Simulation summary

1. Zn0.25Mg0.75S0.75Se0.25/Ge on GaAs(110): HSE06 + SOC hole barrier from the first layer into the second -2.677 eV, calculated first layer's gap 3.695 eV, calculated second layer's gap 0.711 eV
2. Fe4Sb4Se3S in P1: PET-OMAD-S (machine-learned potential) volume 17.1 Å³/atom